Calculated properties

| Compound | Space group | Case | Method | Remark | Result |
|---|---|---|---|---|---|
| monoclinic AgPd$_3$Mg$_6$ | P2$_1$/m | - | DFT (r2SCAN) | - | Pd-4d N(E$_F$) per eV per Pd atom 0.15; Ag-4d N(E$_F$) per eV per Ag atom 0.030 |
| orthorhombic Al$_2$O$_3$ | Pbcn | mobile electrons | r²SCAN with spin–orbit coupling | - | S (900 K, doping 1e+18 cm⁻³) -513 uV/K; S (900 K, doping 1e+19 cm⁻³) -317 uV/K; S (900 K, doping 1e+20 cm⁻³) -139 uV/K |
| monoclinic In$_5$RbBr$_6$ | C2/m | - | r²SCAN+rVV10 shifted to the HSE06 gap | - | static refractive index n(0) 2.28; ε$_∞$ 5.21; refractive index at a wavelength of 589 nm 2.56; Δn (long-wavelength limit) 0.017; birefringence at a wavelength of 589 nm 0.033; direct absorption onset at α = 1 μm⁻¹ 2.24 eV |
| tetragonal In$_2$CaSe$_4$ | I422 | - | DFT-PBEsol | - | lowest zone-center optical phonon frequency (negative if imaginary) 33.97 cm^-1; relative permittivity ε$_r$ (electronic contribution, averaged over directions) 8.183; n$_{avg}$ (long-wavelength limit, mean over directions) 2.861; n$_e$ − n$_o$ 0.473 |
| tetragonal NiPd$_4$ | I4/mmm | +1% uniaxial strain along [110] | MACE-MPA-0 (machine-learned potential) | without LO-TO splitting | top zone-centre optical mode 220 cm^-1 |
| orthorhombic Ga$_4$Sb$_4$P$_5$As$_3$ | Pmm2 | - | PET-OMat-S (machine-learned potential) | without LO-TO splitting | top zone-centre optical mode 297 cm^-1 |
| orthorhombic Ga$_2$BaSi$_2$ | Cmcm | - | DFT (r2SCAN) | - | principal component of the electric field gradient at the barium site -2.52 ×10²¹ V/m²; η of the EFG at Ba 0.20; Ba quadrupolar coupling magnitude 14.4 MHz; maximum barium nuclear quadrupole resonance (NQR) frequency 7.24 MHz; principal component of the electric field gradient at the gallium site 2.77 ×10²¹ V/m²; η of the EFG at Ga 0.01 |
| rhombohedral Tl$_2$O | R-3m | - | r²SCAN+rVV10 | - | hydrostatic pressure coefficient of the energy gap -78.2 meV/GPa; computed band gap volume deformation potential 2.16 eV; computed a$_V$ (lowest direct gap) 1.54 eV; K 27.6 GPa |
| monoclinic TaSrF$_7$ | P2$_1$/m | vacant F site (VF), site 2e at 0.65 0.25 0.05 | r²SCAN with HSE06 band edges | further charges may be stable | number of unpaired electrons in the +1 charge state 0.00; number of unpaired electrons in the 0 charge state 1 |
| A15 IrV$_3$ | - | +1.5% uniaxial strain along [001] | PBEsol+DMFT | - | maximum dynamically screened moment of a d shell in the paramagnetic state 0.136 μB; largest instantaneous d-electron local moment 1.859 μB; effective mass enhancement 1.235 |
| monoclinic Ga$_3$W$_2$Ti$_4$C$_3$ | C2/c | - | DFT (r2SCAN) | - | d$_{NN}$(W–C) 2.05 Å; d$_{NN}$(Ti–C) 2.10 Å; d$_{NN}$(W–Ga) 2.75 Å |
| orthorhombic AgLaSrS$_3$ | Pnma | - | r²SCAN+rVV10 | - | principal component of the electric field gradient at the silver site 2.73 ×10²¹ V/m²; η of the EFG at Ag 0.61; principal component of the electric field gradient at the strontium site 4.35 ×10²¹ V/m²; η of the EFG at Sr 0.61; Sr quadrupolar coupling magnitude 32.1 MHz; maximum strontium nuclear quadrupole resonance (NQR) frequency 5.18 MHz |
| rhombohedral Bi$_3$Te$_4$ | R-3m | - | rev-vdW-DF2 | - | barrier height for layer gliding 7.53 meV/Å²; sliding barrier ΔE$_{slide}$ (larger value if there are two inequivalent gaps) 7.53 meV/Å² |
| orthorhombic NiYb$_2$BaO$_5$ | Immm | - | r²SCAN+U | - | VB1–VB2 splitting in the spin channel of the VBM 0.29 eV |
| CuSn4 | I4/mmm | - | DFT (r2SCAN) | - | G 15.0 GPa; modulus of elasticity in tension 41.6 GPa; Poisson ratio (ν) 0.39; density 7.19 g/cm³; K 61.3 GPa; universal elastic anisotropy index 2.5 |
| monoclinic In$_2$Ba$_2$Ge$_2$As | C2/m | - | DFT (r2SCAN) | - | reflectance trough wavelength 420 nm; dip reflectance 46 % |
| triclinic SO$_2$ | P1 | at 2 GPa | rVV10 | - | lowest zone-center optical phonon frequency (negative if imaginary) 74.49 cm^-1 |
| tetragonal WCaO$_4$ | I4$_1$/a | N dopant on an O site (NO) | r²SCAN with HSE06 band edges | - | zero-phonon line for electron capture in charge state 0 3.40 eV; reorganization energy for electron capture by the q = 0 defect 0.99 eV; mean phonon energy ħω for electron capture at q = 0 68 meV; lower limit on the Huang–Rhys factor for electron capture by a center of charge 0 14.7; emission peak energy for radiative electron capture in charge state 0 2.41 eV |
| monoclinic In$_2$MnF$_8$ | C2/m | - | hybrid DFT (HSE06) | - | ε$_∞$ 2.29; refraction index 1.51; birefringence Δn 0.058; reflectivity below the band gap 0.042; electronic polarizability 10.6 Å³ per formula unit |
| hexagonal SnZnTb | P6$_3$/mmc | (10-14) face, Zn-terminated, with Sn beneath | DFT (r2SCAN) | - | azimuthally averaged tensile surface stress 1.2 N/m |
| Zn2SeS | P-4m2 | - | DFT (r2SCAN) | - | ΔE$_f$ -0.91 eV/atom |
| MgAg on H-terminated diamond(001) | - | - | DFT (r2SCAN) | - | specific interface energy γ$_i$ 1.07 J/m2 |
| CsO(011)/MgS(100) junction | - | - | r²SCAN+rVV10 | - | work of separation W$_{sep}$ 0.197 J/m2; shortest interatomic distance across the interface 3.71 Å; dipole potential step across the interface -0.547 eV |
| monoclinic TaSeCl | P2$_1$/m | - | r²SCAN+rVV10 | - | DOS at E$_F$ with SOC 0.17 per eV per atom |